At the r2SCAN level, trigonal ClH2K3 (space group P-3m1) shows a volume of the conventional unit cell of 154.5 Å³ and a number of atoms in the cell of 6.
According to r2SCAN+D4, monoclinic ordered PI1.5Cl5.5 (space group Cm) has a volume of the unit cell of 1134 Å³, a number of atoms in the cell of 32 and a volume per atom of 35.44 Å³.
According to LDA, rhombohedral N2SrTi (space group R-3m) has a unit-cell volume (hexagonal axes, 12 atoms) of 145.5 Å³.
According to r2SCAN+rVV10, monoclinic Cl6PaTl2 (space group P21/c) has a unit-cell volume (Z = 2) of 544.9 Å³.
According to r2SCAN, tetragonal O8ScV2Y (space group I-4) has a conventional cell volume of 266.5 Å³, a number of formula units Z of 2 and a volume per atom of 11.10 Å³.
According to AM05, GeSb2Te4 (space group I-4m2) has a cell volume of 432.9 Å³ and a number of formula units Z of 2.
At the PBEsol level, kesterite CdCu2GeS4 shows a unit cell volume of 310.6 Å³ and a number of formula units Z of 2.
According to PBEsol, cubic NbW (space group Fd-3m) has a unit cell volume of 262.8 Å³ and a number of formula units Z of 8.
At the PET-MAD-S 1.6+D3(BJ) (machine-learned potential) level, orthorhombic H8MgSrZn2 (space group Cmmm) shows a unit-cell volume of 254.5 Å³, a number of formula units Z of 2 and a volume per atom of 10.60 Å³.
According to PBE, Sc3GaN4 (space group Pmmm) has a unit cell volume of 89.27 Å³, a number of formula units Z of 1 and a volume per atom of 11.16 Å³.
According to PBE, tetragonal LaMgO4Sc (space group I4mm) has a cell volume (Z = 2) of 178.2 Å³ and a volume per atom of 12.73 Å³.
According to HSE06, monoclinic Cu2Se3 (space group C2/c) has a volume of the unit cell (Z = 16) of 1740 Å³.
According to optB88-vdW, wurtzite CSi has a volume of the conventional unit cell of 42.80 Å³ and a number of atoms in the cell of 4.
At the LDA level, B1 InN shows a unit cell volume of 97.20 Å³ and a number of atoms in the cell of 8.
According to r2SCAN+D3(BJ), BaBi2F12 (space group P-1) has a unit cell volume of 219.6 Å³ and a number of formula units Z of 1.
At the vdW-DF3-opt1 level, monoclinic ClHK2S (space group P21/m) shows a cell volume (Z = 2) of 248.0 Å³.